DFT results

According to HSE, the lanthanum cobalt oxide La2Co2O5 in Pbam (remark: another spin order may be lower) has a magnetic moment of 6.00 μB per formula unit. According to mBEEF, TiRuCoCu intermetallic in Pmmm (remark: another spin order may be lower) has a net magnetic moment of 1.59 μB per formula unit. According to r²SCAN+rVV10, MgSb2SiTe6 in P3 has a net magnetic moment of 0.00 μB/formula unit. According to r²SCAN, Ca2Pb3Si3O11 in P-6 has a net magnetic moment per f.u. of 0.00 Bohr magnetons. At the r²SCAN+rVV10 level, Sr2Br3Cl in Pn-3m shows a magnetic moment of 0.00 μB/formula unit. At the r²SCAN level, Mg3BN3 (magnesium boron nitride) in P6_3cm shows a total spin moment per formula unit of 0.00 μB. According to r²SCAN, the bismuth ruthenium oxide Bi5Ru2O12 in C2/m has a net moment of 0.00 μB/formula unit. At the r²SCAN level, TaCoAg2Al4 intermetallic in P4/mmm (remark: another spin order may be lower) shows a total magnetic moment per formula unit of 2.18 μB. At the r²SCAN level, perovskite strontium hafnium sulfide in Pnma shows a net magnetic moment of 0.00 μB per formula unit. At the GGA-PBE level, BaTi2HfO6 in R32 (remark: another spin order may be lower) shows a net moment per formula unit of 1.69 μB. According to r²SCAN+rVV10, the actinium iridium boride AcIr3B in Pm-3m has a net moment per formula unit of 0.00 μB. At the r²SCAN level, the cobalt nickel beryllium germanide Co2Ni2Be3Ge in R-3m shows a net magnetic moment of 0.00 μB per formula unit. According to r²SCAN, Nd5Co7BH9 in P4/nmm (remark: 4f moments left out; the magnetic order is undecided) has a net magnetic moment of 12.59 μB/formula unit. According to PBEsol+U, Gd3Co2Zn intermetallic in P4/mmm (remark: doubtful; another spin order may be lower) has a total magnetic moment per formula unit of 20.69 μB. According to GGA-PBE, M-yttrium tantalate in C2/c has a total magnetic moment of 0.00 μB per formula unit. At the GGA-PBEsol level, CoPt6Al intermetallic in P4/mmm shows a net magnetic moment per f.u. of 0.00 Bohr magnetons.